First-principles data

## HfTa (No. 221)
MACE-MPA-0 (machine-learned potential) results
unit cell volume (2 atoms): 40.66 Å³

## Hg3S2Se (No. 8)
r²SCAN results
unit cell volume (24 atoms): 655.8 Å³
volume per atom: 27.33 Å³

## A15 Nb3Sn (Pm-3n)
r2SCAN+D4 results
unit cell volume (8 atoms): 148.3 Å³

## GaIrW (No. 216)
r2SCAN+D4 results
unit cell volume: 204.2 Å³
number of atoms in the cell: 12

## ilmenite BiNaO3
GGA-PBEsol results
unit cell volume (hexagonal axes, Z = 6): 446.1 Å³

## Se5Ti (No. 63)
rev-vdW-DF2 results
unit cell volume: 581.8 Å³
number of atoms in the cell: 24
volume per atom: 24.24 Å³

## Zr3AlCN (P-3m1)
r2SCAN+SOC results
unit cell volume (Z = 2): 185.5 Å³

## InLuSr2Te4 (No. 10)
HSE results
unit cell volume (Z = 1): 279.6 Å³

## BaFe2Ga5 (Immm)
HSE results
unit cell volume: 319.5 Å³
number of formula units Z: 2

## BaCuFeCmO5 (No. 99)
r2SCAN+U results
unit cell volume: 119.4 Å³
number of atoms in the cell: 9

## ScPt3Al (Cmmm)
r²SCAN results
unit cell volume (20 atoms): 310.4 Å³

## O6PbSnTi2 (No. 148)
GGA-PBE results
unit cell volume (hexagonal axes): 477.5 Å³
number of atoms in the cell: 30

## Ge3Si (No. 115)
r2SCAN+rVV10 results
unit cell volume: 87.40 Å³
number of formula units Z: 1

## BaPbTi2O6 (I4mm)
GGA-PBEsol results
unit cell volume: 253.4 Å³
number of formula units Z: 2

## Cr3Ga (No. 223)
MS-PBEl results
unit cell volume (8 atoms): 93.57 Å³

## NbTc2Zr (No. 225)
r²SCAN results
unit cell volume (Z = 4): 267.7 Å³
volume per atom: 16.73 Å³